[r²SCAN+rVV10] RbLaUS4 (Imma): electron mass (along a) = 4.2 m_e, electron mass (along c) = 4.7 m_e, electron mass (along b) = 8.7 m_e
[DFT-r2SCAN] LaRu2SbN (Cmcm): interband ε2 (0.5 eV) = 34, interband ε2 (0.75 eV) = 28, interband ε2 (1 eV) = 28, interband ε2 (1.25 eV) = 25, interband ε2 (1.5 eV) = 20, interband ε2 (2 eV) = 22
[DFT-r2SCAN] antiperovskite Mg3AsN (Pm-3m): formation energy = -0.9 eV per atom
[DFT-r2SCAN] Zr3PtPdNiAl3 (P-62m): density = 7.718 g/cm³, mean distance to the nearest neighbour = 2.637 Å, lattice constant a = 7.076 Å, lattice constant c = 7.093 Å